formula & space group & theory & result \\
\hline
Ba2BiF & Cmcm & r2SCAN+rVV10 & unit-cell volume 554.7 Å³; number of atoms in the cell 16 \\
TiBeB & P63/mmc & r2SCAN & unit-cell volume 58.14 Å³; number of atoms in the cell 6 \\
Ga2AlSb3 & P3m1 & PBEsol & unit-cell volume (Z = 1) 173.0 Å³ \\
Cs2BrI & P4/mmm & BLYP & unit-cell volume (4 atoms) 232.5 Å³; volume per atom 58.12 Å³ \\
Ga2CO & R-3m & PBEsol & unit-cell volume (hexagonal axes) 263.9 Å³; number of atoms in the cell 24 \\
SnGe2O6 & C222 & rigid-ion Morse (force field) & unit-cell volume (Z = 2) 345.7 Å³ \\
YPt2Cu2 & I4/mmm & r2SCAN & unit-cell volume 172.1 Å³; number of formula units Z 2 \\
K3RuCl2F6 & P-3m1 & r2SCAN & unit-cell volume (Z = 1) 236.3 Å³; volume per atom 19.69 Å³ \\
Ge4Sn & C2/m & LDA & unit-cell volume (20 atoms) 478.7 Å³ \\
MgCd5Se6 & P-62m & PBEsol & unit-cell volume 315.8 Å³; number of atoms in the cell 12 \\
LiHF2 & R-3m & r2SCAN+D4 & unit-cell volume (hexagonal axes) 98.02 Å³; number of atoms in the cell 12 \\
CsTl2NbS4 & I-42m & PET-OMAD-S (machine-learned potential) & unit-cell volume (16 atoms) 480.9 Å³ \\
chalcopyrite CuAlS2 & I-42d & SCAN & unit-cell volume (Z = 4) 291.7 Å³ \\
NbPtS4 & P2/m & rVV10 & unit-cell volume (Z = 1) 122.1 Å³ \\
LaAgCuZn3 & P-6m2 & PET-MAD-S 1.6 (machine-learned potential) & unit-cell volume (Z = 1) 106.7 Å³ \\
CoNi5Si6 & Pmm2 & WC & unit-cell volume (Z = 1) 135.2 Å³ \\